Computed values

In₂Pt₉Ti (space group P4/mmm)
functional: r²SCAN
remark: metallic, and in good metals electrons carry most of the heat
Pugh's ductility index (B/G): 2.83
v_l: 4.35 km s⁻¹
shear sound velocity: 2.13 km s⁻¹
average elastic wave velocity v_m: 2.39 km s⁻¹
θ_Debye: 284 K
minimum lattice contribution to the thermal conductivity: 0.76 W/(m K)

Ca₅Ga₂Pd (space group I4/mcm)
functional: r²SCAN
remark: metallic, and in good metals electrons carry most of the heat
Pugh's ductility index (B/G): 3.32
v_l: 3.89 km s⁻¹
shear sound velocity: 1.80 km s⁻¹
average elastic wave velocity v_m: 2.03 km s⁻¹
θ_Debye: 199 K
minimum lattice contribution to the thermal conductivity: 0.45 W/(m K)

Al₇La₃Pd₄ (space group C2/m)
functional: r²SCAN
remark: metallic, and in good metals electrons carry most of the heat
Pugh's ductility index (B/G): 2.61
v_l: 4.81 km s⁻¹
shear sound velocity: 2.42 km s⁻¹
average elastic wave velocity v_m: 2.71 km s⁻¹
θ_Debye: 298 K
minimum lattice contribution to the thermal conductivity: 0.73 W/(m K)

LaY3S4 (space group Pm-3m)
functional: r²SCAN
remark: metallic, and in good metals electrons carry most of the heat
Pugh's ductility index (B/G): 2.11
v_l: 5.58 km s⁻¹
shear sound velocity: 3.01 km s⁻¹
average elastic wave velocity v_m: 3.35 km s⁻¹
θ_Debye: 355 K
minimum lattice contribution to the thermal conductivity: 0.81 W/(m K)

Ge₂IrMg (space group Cmcm)
functional: r²SCAN
remark: metallic, and in good metals electrons carry most of the heat
Pugh's ductility index (B/G): 2.07
v_l: 4.78 km s⁻¹
shear sound velocity: 2.59 km s⁻¹
average elastic wave velocity v_m: 2.89 km s⁻¹
θ_Debye: 337 K
minimum lattice contribution to the thermal conductivity: 0.85 W/(m K)

CsF₆HfNa (space group P-31c)
functional: r²SCAN
Pugh's ductility index (B/G): 2.59
v_l: 2.81 km s⁻¹
shear sound velocity: 1.42 km s⁻¹
average elastic wave velocity v_m: 1.59 km s⁻¹
θ_Debye: 173 K
minimum lattice contribution to the thermal conductivity: 0.42 W/(m K)

B₉Ba₃LuO₁₈ (space group P6₃/m)
functional: r²SCAN
Pugh's ductility index (B/G): 1.82
v_l: 4.87 km s⁻¹
shear sound velocity: 2.74 km s⁻¹
average elastic wave velocity v_m: 3.05 km s⁻¹
θ_Debye: 396 K
minimum lattice contribution to the thermal conductivity: 1.1 W/(m K)

Ni₅Y₁₂Zn (space group Immm)
functional: r²SCAN
remark: metallic, and in good metals electrons carry most of the heat
Pugh's ductility index (B/G): 2.33
v_l: 4.08 km s⁻¹
shear sound velocity: 2.13 km s⁻¹
average elastic wave velocity v_m: 2.38 km s⁻¹
θ_Debye: 245 K
minimum lattice contribution to the thermal conductivity: 0.55 W/(m K)

Nb12PtSn3 (space group Pmmm)
functional: r²SCAN
remark: metallic, and in good metals electrons carry most of the heat
Pugh's ductility index (B/G): 2.68
v_l: 5.34 km s⁻¹
shear sound velocity: 2.67 km s⁻¹
average elastic wave velocity v_m: 2.99 km s⁻¹
θ_Debye: 338 K
minimum lattice contribution to the thermal conductivity: 0.86 W/(m K)

Al₅V (space group P6₃22)
functional: r²SCAN
remark: metallic, and in good metals electrons carry most of the heat
Pugh's ductility index (B/G): 1.42
v_l: 7.70 km s⁻¹
shear sound velocity: 4.64 km s⁻¹
average elastic wave velocity v_m: 5.13 km s⁻¹
θ_Debye: 618 K
minimum lattice contribution to the thermal conductivity: 1.5 W/(m K)

As₂CaSnZn (space group Cmc2₁)
functional: r²SCAN
Pugh's ductility index (B/G): 1.74
v_l: 4.04 km s⁻¹
shear sound velocity: 2.30 km s⁻¹
average elastic wave velocity v_m: 2.56 km s⁻¹
θ_Debye: 262 K
minimum lattice contribution to the thermal conductivity: 0.57 W/(m K)

TaWMo2 (space group Fm-3m)
functional: r²SCAN
remark: metallic, and in good metals electrons carry most of the heat
Pugh's ductility index (B/G): 2.27
v_l: 5.48 km s⁻¹
shear sound velocity: 2.89 km s⁻¹
average elastic wave velocity v_m: 3.23 km s⁻¹
θ_Debye: 380 K
minimum lattice contribution to the thermal conductivity: 0.98 W/(m K)

sulfoapatite Ba₁₀O₂₄P₆S
functional: r²SCAN
Pugh's ductility index (B/G): 2.19
v_l: 4.75 km s⁻¹
shear sound velocity: 2.53 km s⁻¹
average elastic wave velocity v_m: 2.83 km s⁻¹
θ_Debye: 327 K
minimum lattice contribution to the thermal conductivity: 0.82 W/(m K)

Cu₂La₃Zn₄ (space group C2/m)
functional: r²SCAN
remark: metallic, and in good metals electrons carry most of the heat
Pugh's ductility index (B/G): 3.24
v_l: 3.60 km s⁻¹
shear sound velocity: 1.69 km s⁻¹
average elastic wave velocity v_m: 1.90 km s⁻¹
θ_Debye: 202 K
minimum lattice contribution to the thermal conductivity: 0.50 W/(m K)

AuBaMg₄ (space group Pmma)
functional: r²SCAN
remark: metallic, and in good metals electrons carry most of the heat
Pugh's ductility index (B/G): 1.94
v_l: 3.53 km s⁻¹
shear sound velocity: 1.95 km s⁻¹
average elastic wave velocity v_m: 2.18 km s⁻¹
θ_Debye: 215 K
minimum lattice contribution to the thermal conductivity: 0.46 W/(m K)

ordered LaCu₂Ga₀.₅Al₁.₅ (space group P-4m2)
functional: r²SCAN
remark: metallic, and in good metals electrons carry most of the heat
Pugh's ductility index (B/G): 3.14
v_l: 4.57 km s⁻¹
shear sound velocity: 2.16 km s⁻¹
average elastic wave velocity v_m: 2.43 km s⁻¹
θ_Debye: 273 K
minimum lattice contribution to the thermal conductivity: 0.70 W/(m K)